Calculated properties

r²SCAN predicts that Hf2FeAl3 [P4332] has an energy above competing phases of -27 meV/atom and a states at Fermi level of 0.56 per eV per atom.
HSE06 gives PbBiSe2Br [Pnma] an energy above competing phases of 21 meV/atom.
r²SCAN predicts that yttrium orthoaluminate (YAlO3) [R-3c] has an energy above competing phases of 26 meV/atom.